DFT results

Boltzmann equation in the hybrid HSE06, with Pb's mass set to 118.7 run on PbGa4O8 [C2/m], temperature: 300, mass of: Pb, mass: 118.7 finished: average κ_L at 300 K (HSE06 BTE, one element's mass modified) = 9.33 W/(m·K), maximum directional κ_lat at T = 300 K from the phonon BTE with HSE06 force constants and an artificial mass for one element = 12.75 W/(m·K), smallest principal value of the HSE06 BTE lattice thermal conductivity tensor at 300 K with the mass of one element artificially altered = 6.21 W/(m·K), ratio of maximum to minimum directional lattice thermal conductivity at 300 K from the Boltzmann transport equation with HSE06 and a modified atomic mass for one element = 2.05, average isotopically pure lattice thermal conductivity at 300 K (BTE, HSE06, atomic mass of one element changed) = 9.38 W/(m·K), average phonon linewidth-to-frequency ratio at 300 K from the HSE06 Boltzmann transport equation with the mass of one element altered = 1.80 %
HSE06+SOC run on strontium peroxide [C2/c], n-type conduction finished: 600 K Seebeck coefficient when doped to 1e+18 carriers per cubic centimeter = -714 μV/K, 600 K Seebeck coefficient when doped to 1e+19 carriers per cubic centimeter = -517 μV/K, 600 K Seebeck coefficient when doped to 1e+20 carriers per cubic centimeter = -328 μV/K, 600 K Seebeck coefficient when doped to 1e+21 carriers per cubic centimeter = -177 μV/K